{"formula": "trigonal RbKPuF6", "sg": "P-31c", "xc": "DFT-r2SCAN", "sizes of spin moments (with spin-orbit coupling, Pu) [μB]": 3.36, "net spin moment (with spin-orbit coupling) [μB per formula unit]": 3.86}
{"formula": "rhombohedral Rb4Ce3US8", "sg": "R-3m", "xc": "r2SCAN+rVV10", "sizes of spin moments (with spin-orbit coupling, Ce) [μB]": 1.01, "sizes of spin moments (with spin-orbit coupling, U) [μB]": 2.42, "net spin moment (with spin-orbit coupling) [μB per formula unit]": 5.85}
{"formula": "CsPuO2(CO3)", "sg": "P63/mmc", "xc": "DFT-r2SCAN", "sizes of spin moments (with spin-orbit coupling, Pu) [μB]": 2.34}
{"formula": "YbPd3", "sg": "Pm-3m", "xc": "DFT-r2SCAN", "sizes of spin moments (with spin-orbit coupling, Yb) [μB]": 0.51}